First-principles data

r²SCAN run on CaAu4Zn2 [I4/mmm, no. 139] finished: unit cell volume = 255.5 Å³, number of formula units Z = 2, volume per atom = 18.25 Å³
GGA-PBE run on NbW2 [I4/mmm, no. 139] finished: unit cell volume (Z = 2) = 100.2 Å³, volume per atom = 16.70 Å³
HSEsol run on CuAlTe2 [Pmc21, no. 26] finished: unit cell volume = 214.4 Å³, number of atoms in the cell = 8, volume per atom = 26.80 Å³
PET-OMAD-S (machine-learned potential) run on Al2Tl2SSe3 [P3m1] finished: unit cell volume = 178.4 Å³, number of atoms in the cell = 8
PET-OMat-S (machine-learned potential) run on WNbIr2Co4 [Amm2, no. 38] finished: unit cell volume = 208.3 Å³, number of atoms in the cell = 16
MS0 run on YZrF6 [Fm-3m] finished: unit cell volume (32 atoms) = 628.3 Å³
BLYP run on AlB3N4 [P-4m2, no. 115] finished: unit cell volume = 57.50 Å³, number of atoms in the cell = 8, volume per atom = 7.187 Å³
DFT-LDA run on TaNiAgAl [F-43m, no. 216] finished: unit cell volume (Z = 4) = 231.5 Å³, volume per atom = 14.47 Å³
r²SCAN run on La2MnIr3P4 [P-4m2] finished: unit cell volume = 172.8 Å³, number of atoms in the cell = 10
r²SCAN+D3(BJ) run on RbCaCO3F [P-6m2, no. 187] finished: unit cell volume = 103.4 Å³, number of formula units Z = 1, volume per atom = 14.76 Å³
r²SCAN+rVV10 run on Cs2AgYI6 [Fm-3m] finished: unit cell volume = 1713 Å³, number of atoms in the cell = 40
r²SCAN run on PdNiGe2 [P4mm, no. 99] finished: unit cell volume (4 atoms) = 57.68 Å³
r²SCAN run on In2AlP3 [I-4m2] finished: unit cell volume (Z = 2) = 285.8 Å³
HSE run on HfPtNiSi2 [I-4m2] finished: unit cell volume = 145.8 Å³, number of atoms in the cell = 10
DFT-LDA run on NbTaC2 [P4/mmm, no. 123] finished: unit cell volume = 42.99 Å³, number of atoms in the cell = 4, volume per atom = 10.75 Å³
PET-OMat-S (machine-learned potential) run on Rb2AuI [R3m, no. 160] finished: unit cell volume (hexagonal axes, 12 atoms) = 587.8 Å³, volume per atom = 48.98 Å³